Simulation summary

Crystal & Space group & Theory & Result \\
\hline
orthorhombic HCrO$_2$ & Pnma & DFT (PBE) & unit cell volume (16 atoms) 132.7 Å³; volume per atom 8.296 Å³ \\
tetragonal Fe$_3$Au$_2$Al$_2$ & I4/mmm & r2SCAN meta-GGA & unit cell volume 195.3 Å³; number of atoms in the cell 14 \\
monoclinic HfTiGe$_2$ & P2/m & DFT (PBEsol) & unit cell volume 67.50 Å³; number of formula units Z 1 \\
Cd6STe5 & C2/m & MACE-MPA-0 (machine-learned potential) & unit cell volume (24 atoms) 689.1 Å³ \\
rhombohedral Ti$_3$RuCN$_3$ & R3m & PET-MAD-S 1.6 (machine-learned potential) & unit cell volume (hexagonal axes) 239.3 Å³; number of formula units Z 3 \\
trigonal Mg$_2$Sb$_2$Te$_5$ & P$\bar{3}$m1 & rev-vdW-DF2 & unit cell volume (9 atoms) 271.0 Å³ \\
tetragonal Ag$_3$AsS$_4$ & I$\bar{4}$2m & DFT (PBEsol) & unit cell volume 349.8 Å³; number of formula units Z 2 \\
alpha-RbN$_3$ & - & PET-OMat-S (machine-learned potential) & unit cell volume (16 atoms) 315.8 Å³ \\
Al & - & PET-OMat-S (machine-learned potential) & unit cell volume (4 atoms) 65.71 Å³; volume per atom 16.43 Å³ \\
KYS2 & R-3m & DFT-LDA & unit cell volume (hexagonal axes) 288.0 Å³; number of atoms in the cell 12; volume per atom 24.00 Å³ \\
orthorhombic Sn$_3$GeO$_8$ & Immm & rigid-ion Morse (force field) & unit cell volume (24 atoms) 271.4 Å³ \\
monoclinic HfTi$_3$O$_8$ & P2/m & DFT (PBEsol) & unit cell volume 130.1 Å³; number of atoms in the cell 12 \\
tetragonal LiAgIn$_2$S$_4$ & I$\bar{4}$ & r²SCAN+D3(BJ) & unit cell volume (Z = 2) 372.6 Å³ \\
tetragonal TaAuPtNi & I$\bar{4}$m2 & r2SCAN meta-GGA & unit cell volume 119.4 Å³; number of formula units Z 2 \\
tetragonal PdCu$_5$Al$_2$ & P4/mmm & r2SCAN meta-GGA & unit cell volume 99.92 Å³; number of formula units Z 1; volume per atom 12.49 Å³ \\
monoclinic KI$_2$ & C2/m & DFT-LDA & unit cell volume 490.8 Å³; number of formula units Z 4; volume per atom 40.90 Å³ \\